First-principles data

Within PBEsol+DMFT, Nb₂NiAl₃ [P6₃/mmc] is found to have a Sommerfeld constant of 4.662 mJ/(mol K²).
Within PBEsol+DMFT, Nb4W2CoPt [R-3m] is found to have a Sommerfeld constant of 43.080 mJ/(mol K²).
Co₄Ni₄N [I4/mmm] (1 + 1 superlattice) was studied in PBEsol+DMFT, where its Sommerfeld constant equals 146.70 mJ/(mol K²).
La₂ZnNiSb₂ [P-6m2] was studied in PBEsol+DMFT, where its Sommerfeld constant equals 9.546 mJ/(mol K²).
Cr3SnN [Pm-3m] was studied in PBEsol+DMFT, where its Sommerfeld constant equals 38.270 mJ/(mol K²).
Within PBEsol+DMFT, a Ti₄AlSb(1 1 0) slab [C2/m] (3.4 Å film) is found to have a Sommerfeld constant of 31.218 mJ/(mol K²).
Ti₂NbCu₆Al₃ [P4/mmm] (-1.5% biaxial strain in the (001) plane) was studied in PBEsol+DMFT, where its Sommerfeld constant equals 26.58 mJ/(mol K²).
TaNbVWTe₈ [Cm] was studied in PBEsol+DMFT, where its Sommerfeld constant equals 37.50 mJ/(mol K²).
Within PBEsol+DMFT, Ti₂WCo₃Ge₃ [Amm2] is found to have a Sommerfeld constant of 23.751 mJ/(mol K²).
Within PBEsol+DMFT, Cr₃GeP [Cmcm] is found to have a Sommerfeld constant of 17.770 mJ/(mol K²).
Within PBEsol+DMFT, BaIrRhP₂ [I-4m2] is found to have a Sommerfeld constant of 5.850 mJ/(mol K²).
TaNbN₂ [P31m] was studied in PBEsol+DMFT, where its Sommerfeld constant equals 1.344 mJ/(mol K²).